{"formula": "trigonal Co₃PtNi₂", "sg": "P3m1", "xc": "EAM (force field)", "unit cell volume [Å³]": 70.38, "number of formula units Z": 1}
{"formula": "tetragonal Sc₃GeN₃", "sg": "P4/mmm", "xc": "r2SCAN", "unit cell volume (7 atoms) [Å³]": 90.30, "volume per atom [Å³]": 12.90}